[r²SCAN] Ni3PdZn4As4 in No. 215: unit cell volume = 185.3 Å³, number of formula units Z = 1
[PET-OMat-S (machine-learned potential)] Si8Ge3C3Sn2 in No. 6: unit cell volume (16 atoms) = 292.1 Å³
[r²SCAN] Ir2PtZn6 in P6/mmm: unit cell volume = 123.1 Å³, number of formula units Z = 1
[r2SCAN+rVV10] La3Sb2Te3 in No. 139: unit cell volume = 533.3 Å³, number of formula units Z = 2
[r²SCAN] Sr2Lu6O11 in C2/m: unit cell volume = 1059 Å³, number of atoms in the cell = 76
[r²SCAN] Tl3PaF7 in Cm: unit cell volume (22 atoms) = 451.4 Å³
[rev-vdW-DF2] Ga3N2Sb in No. 156: unit cell volume (Z = 1) = 99.72 Å³, volume per atom = 16.62 Å³
[r2SCAN+D3(BJ)] NbS2 in No. 160: unit cell volume (hexagonal axes, 18 atoms) = 343.5 Å³, volume per atom = 19.08 Å³
[PBEsol] YLuGe2O7 in No. 5: unit cell volume = 302.3 Å³, number of atoms in the cell = 22, volume per atom = 13.74 Å³
[r²SCAN] BaSr2Mg in No. 99: unit cell volume (Z = 1) = 197.7 Å³, volume per atom = 49.42 Å³
[GFN1-xTB (tight binding)] SnGeSi8C10 in No. 6: unit cell volume = 231.2 Å³, number of atoms in the cell = 20
[r2SCAN+SOC] kesterite BeCu2SnS4: unit cell volume (16 atoms) = 293.8 Å³, volume per atom = 18.36 Å³
[PBEsol] CaCu2Au3 in No. 191: unit cell volume (Z = 1) = 108.0 Å³
[r2SCAN+rVV10] PbIBr in No. 62: unit cell volume = 392.9 Å³, number of atoms in the cell = 12, volume per atom = 32.74 Å³
[N12] AlB2-type WB2: unit cell volume = 26.48 Å³, number of atoms in the cell = 3
[PBEsol] Mg3Sc in No. 44: unit cell volume (Z = 2) = 183.1 Å³
[vdW-DF3-opt2] Ti6Mn3TlSn2 in No. 65: unit cell volume (24 atoms) = 387.4 Å³
[r2SCAN+rVV10] C11H11NO5Zn in No. 4: unit cell volume = 558.0 Å³, number of atoms in the cell = 58, volume per atom = 9.620 Å³
[r²SCAN] La2Pt3Al9 in C2/c: unit cell volume (56 atoms) = 994.0 Å³, volume per atom = 17.75 Å³
[r²SCAN] TaWCo3Cu in R3m: unit cell volume (hexagonal axes, 18 atoms) = 230.1 Å³
[r²SCAN] TiB3N4 in No. 6: unit cell volume = 62.08 Å³, number of atoms in the cell = 8, volume per atom = 7.761 Å³
[PBEsol] Fe2TeSO8F2 in No. 5 (remark: not the ground state): unit cell volume (Z = 2) = 361.6 Å³, volume per atom = 12.91 Å³
[r²SCAN] Ti3IrH3 in Pm-3n: unit cell volume (Z = 2) = 138.9 Å³
[PBE] Cd2ZnS3 in No. 44: unit cell volume (12 atoms) = 287.5 Å³